{"compound": "Cu5InP", "space_group": "P4/mmm", "method": "r2SCAN meta-GGA", "elastic constant (C11) [GPa]": 193, "elastic constant (C12) [GPa]": 86.7, "elastic constant (C13) [GPa]": 103, "elastic constant (C33) [GPa]": 176, "elastic constant (C44) [GPa]": 50.0, "elastic constant (C66) [GPa]": 44.4}
{"compound": "NbMo5 intermetallic", "space_group": "C2/m", "system": "(010) surface plane, 8.9 Å thick layer", "method": "r2SCAN+SOC", "work function [eV]": 4.56}
{"compound": "chromium vanadium oxide CrV3O8", "space_group": "P-1", "method": "r2SCAN+U", "bulk modulus [GPa]": 165}
{"compound": "ruthenium niobium carbide Ru2Nb2C3", "space_group": "C2/m", "system": "(010) in-plane biaxial strain of -1%", "method": "PET-OMat-S (machine-learned potential)", "volume [Å³ per atom]": 12.0}